compound & symmetry & method & top of the phonon spectrum by r2SCAN [cm⁻¹] & lowest phonon among the waves that double the cell (negative if imaginary) by r2SCAN [cm⁻¹] & ratio of the lowest phonon gap's upper edge to its lower (1 if there is no gap) by r2SCAN & root-mean-square displacement of Ge along one axis at 0 K by r2SCAN [Å] & mean frequency of Ge's vibrations by r2SCAN [cm⁻¹] & mean force constant of Ge by r2SCAN [N/m] \\
\hline
LiLu$_4$Ge$_4$ & Pnma & r2SCAN, harmonic & 395 & 28 & 1.07 & 0.0411 & 158 & 117 \\